First-principles data

Ag2Cu2Sn (#107) / LDA (remark: doubtful: it relaxed to a cell whose proportions differ from the given one's by over 8%) / volume of the unit cell: 154.9 Å³ / number of formula units Z: 2
ZrTi2S5Se (#156) / rVV10 / volume of the unit cell: 191.5 Å³ / number of atoms in the cell: 9
In3GaNSb3 (#25) / PBE / volume of the unit cell (8 atoms): 229.3 Å³
Pt4AlGa3Ge4 (#215) / mBEEF / volume of the unit cell: 207.7 Å³ / number of formula units Z: 1